Crystal	Space group	Theory	Result
Cu₂ScGe₂	I4/mmm	r2SCAN	field gradient Vzz (Sc) 0.93 ×10²¹ V/m²; field gradient's asymmetry (Sc) 0.00; quadrupole coupling size (Sc) 4.95 MHz; highest NQR line (Sc) 1.06 MHz; field gradient Vzz (Cu) -0.30 ×10²¹ V/m²; field gradient's asymmetry (Cu) 0.00
Ge9Se16F4	I-4	r2SCAN+rVV10	bulk modulus 19 GPa